{"formula": "monoclinic In2UTe3", "sg": "C2/m", "xc": "r2SCAN+rVV10", "magnetic moment [Bohr magnetons per atom]": 0.4}
{"formula": "cubic MgCu4In", "sg": "F-43m", "xc": "r²SCAN", "stiffness matrix element C11 [GPa]": 151, "stiffness matrix element C12 [GPa]": 95.4, "stiffness matrix element C44 [GPa]": 46.5}
{"formula": "trigonal Ba3MnSb2O6", "sg": "P-3m1", "xc": "PBEsol+SOC", "magnetic moment [Bohr magnetons per atom]": 0.4}
{"formula": "hexagonal Gd3CdAlS7", "sg": "P63", "xc": "r²SCAN", "V/N [Å³/atom]": 22}
{"formula": "trigonal RbPbInCl6", "sg": "P-31c", "xc": "r2SCAN+rVV10 shifted to the HSE06 gap", "refractive index in the long-wavelength limit": 1.76, "electronic part of the relative permittivity (ε_el)": 3.10, "index of refraction n for 589 nm light": 1.80, "Δn (long-wavelength limit)": 0.045, "Δn(589 nm)": 0.050, "ν_d": 29}
{"formula": "C5H14AsF3O2P2", "sg": "P-1", "xc": "r2SCAN+rVV10", "computed band-gap energy [eV]": 5.6}
{"formula": "SrY2O4", "sg": "Pnma", "xc": "Boltzmann equation in r2SCAN", "wave-like tunneling fraction of the lattice thermal conductivity at room temperature from the Boltzmann transport equation with r2SCAN [%]": 10.64, "r2SCAN anisotropy ratio (max/min) of the lattice thermal conductivity κ_L at room temperature": 2.47, "smallest principal value of the lattice thermal conductivity tensor at room temperature calculated with the r²SCAN functional [W/(m K)]": 2.91, "mean fractional phonon linewidth ⟨Γ/ω⟩ at room temperature from r²SCAN [%]": 2.4, "lattice thermal conductivity (κ_xx + κ_yy + κ_zz)/3 at room temperature (r2SCAN, BTE) [W/(m K)]": 4.39, "experiment": "thermal conductivity 7.6 W/(m K) (polycrystal, 300 K, 98.8% dense, laser flash)"}
{"formula": "Rb2MgZnF6", "sg": "Fm-3m", "xc": "PBEsol", "minimum optical phonon frequency ω_min at the Γ point (imaginary modes negative) [cm-1]": 106.5, "average ε_∞": 2.354, "orientation-averaged phonon thermal conductivity at room temperature [W/(m K)]": 3.303, "isotopically pure lattice thermal conductivity κ_pure at room temperature, averaged over x, y and z [W/(m K)]": 3.323, "isotropically averaged refractive index n(λ → ∞)": 1.534, "optical anisotropy Δn (n_e − n_o)": 0.000}
{"formula": "Fm-3m Cu(100) on Fm-3m MgO(100), fit 2", "xc": "r2SCAN+rVV10", "remark": "this method failed a lab check: work of separation", "work of separation per unit area [J/m^2]": 0.802}
{"formula": "tetragonal V2O5", "sg": "P4/n", "xc": "a fit to the RPA's screening (on r2SCAN's bands)", "inverse screening length [Å⁻¹]": 1.33}
{"formula": "orthorhombic CaY2F8", "sg": "Fmm2", "xc": "r²SCAN", "mean atoms-in-molecules (AIM) charge on Ca [e]": 1.69, "mean atoms-in-molecules (AIM) charge on Y [e]": 2.42, "mean atoms-in-molecules (AIM) charge on F [e]": -0.82}
{"formula": "rhombohedral Ba6SnNb4O18", "sg": "R-3m", "case": "vacancy on the Ba sublattice (V_Ba), Wyckoff site 6c, atomic coordinates 0, 0, 0.36", "xc": "HSE06", "remark": "further charges may be stable", "(2−/2+) charge transition level above the VBM [eV]": 0.85, "(2−/2+) charge transition level below the CBM [eV]": 3.92}